Simulation summary

Formula	Symmetry	Case	Functional	Remark	Result
PtNiSi	F-43m	on the lattice of PtPdSi	LAK	-	spin polarization near the Fermi level 26.82 %
monoclinic La4MoS2SeTe8	Cm, no. 8	-	rev-vdW-DF2	-	spin polarization near the Fermi level -10.63 %; maximum atom-resolved spin moment 0.677 μ_B
trigonal Au2CrO2	P-3m1, no. 164	+1% biaxial strain in the (0001) plane	r²SCAN	-	spin polarization near the Fermi level 85.00 %; maximum atom-resolved spin moment 2.436 μ_B; energy relative to the unstrained structure 2.306 meV per atom; mean in-plane normal stress in the tension-positive convention 2.795 GPa
cubic CoCu4Ta	F-43m, no. 216	on the lattice of TaIrCu4	r2SCAN+rVV10	-	spin polarization near the Fermi level 1.20 %; maximum atom-resolved spin moment 1.650 μ_B
Nb2WVS8	Pmm2	-	r2SCAN-L	doubtful	spin polarization near the Fermi level -27.36 %
Ni4AuIn	F-43m	neutral Ni vacancy, 24-atom cell	optB88-vdW	doubtful	spin polarization near the Fermi level -13.05 %; total spin magnetic moment of the cell 2.622 μ_B
monoclinic GaInMo2O6	Pm, no. 6	-	rev-vdW-DF2+U	doubtful	spin polarization near the Fermi level 84.27 %